First-principles data

We ran MACE-MPA-0 (machine-learned potential) on Cu3FeSb2 (space group P4mm) and found that its cell volume is 96.26 Å³ and its number of atoms in the cell is 6.
We ran DFT-LDA on MnBr2 (space group C2/m) and found that its unit cell volume is 146.7 Å³, its number of atoms in the cell is 6 and its volume per atom is 24.45 Å³.
We ran DFT (PBEsol) on the scandium gallium indium nitride ScGaIn₂N₄ (space group P4̄2m) and found that its unit cell volume is 112.5 Å³, its number of atoms in the cell is 8 and its volume per atom is 14.06 Å³.
When the Hf-Rh-Ag compound Hf₄RhAg (space group P4/mmm) is calculated with r2SCAN+SOC, the unit-cell volume is 117.2 Å³ and the number of formula units Z is 1.